Calculated properties

formula  space group  functional  electronic mean free path ℓ (300 K, phonon scattering only) [nm]  phonon-limited electrical resistivity at 300 K [μΩ-cm]
Co5Pt  C2/m  phonons alone in PBEsol, with the spins held in order, at 300 K  50.3  3.40